VPd in P4/nmm, (001) surface, 5.9 Å film | HISS (remark: doubtful) | DOS within ~0.2 eV of E<sub>F</sub> 0.850 states/eV per atom
AgCu<sub>4</sub>Zn<sub>5</sub> in P4/mmm | PBEsol | DOS within ~0.2 eV of E<sub>F</sub> 0.256 states/eV per atom
NiCu2In in P4/mmm, on the lattice of NiCu2Al | TM | DOS within ~0.2 eV of E<sub>F</sub> 0.425 states/eV per atom | average Fermi velocity 6.471 10⁵ m/s | maximum atom-resolved spin moment 0.000 Bohr magnetons
Li8Hg in I4/mmm | SCAN (remark: doubtful: the k-mesh, or the interpolation on it, may be too coarse) | DOS within ~0.2 eV of E<sub>F</sub> 0.374 states/eV per atom
chrome carbide (Cr<sub>3</sub>C<sub>2</sub>) in Cmcm, +2% equibiaxial strain in (001) | HSE12 | DOS within ~0.2 eV of E<sub>F</sub> 0.382 states/eV per atom
CuAl<sub>3</sub> in P2<sub>1</sub>/m, constrained to the AgAl<sub>3</sub> lattice | HISS (remark: doubtful: the k-mesh, or the interpolation on it, may be too coarse) | DOS within ~0.2 eV of E<sub>F</sub> 0.308 states/eV per atom
(10-10)-oriented Mg<sub>4</sub>Rh<sub>2</sub>PtAu surface in R-3m, 5.1 Å slab | r²SCAN | DOS within ~0.2 eV of E<sub>F</sub> 0.496 states/eV per atom
(10-10)-oriented Nb<sub>2</sub>W<sub>4</sub>Mo<sub>3</sub> surface in P-3m1, 7.8 Å slab | SG4 | DOS within ~0.2 eV of E<sub>F</sub> 0.842 states/eV per atom
MgDy2S3 in P-3m1 | HSE06 | DOS within ~0.2 eV of E<sub>F</sub> 0.670 states/eV per atom | spin polarisation in the vicinity of the Fermi level -81.37 % | maximum atom-resolved spin moment 4.173 Bohr magnetons
NbO2 in R3m | rVV10 | DOS within ~0.2 eV of E<sub>F</sub> 0.824 states/eV per atom | average Fermi velocity 2.096 10⁵ m/s
A7 P in R-3m, -3% biaxial strain in the (0001) plane | rev-vdW-DF2 | DOS within ~0.2 eV of E<sub>F</sub> 0.190 states/eV per atom | average Fermi velocity 7.524 10⁵ m/s | energy relative to the unstrained structure 17.40 meV atom⁻¹ | average of the two in-plane principal stresses (tension taken as positive) -5.895 GPa
Zr<sub>2</sub>TiC<sub>3</sub> in I4/mmm | HSE06 | DOS within ~0.2 eV of E<sub>F</sub> 0.078 states/eV per atom